[VASP (PBEsol)] 4H-SiC, doped with 10^19.5 cm⁻³ Be, grown at 1925 °C with anion share 1 and 10^0 bar of hydrogen (remark: hydrogen from H2 or its compound with the anion, whichever gives it the lower chemical potential): acceptor level EA = 0.293 eV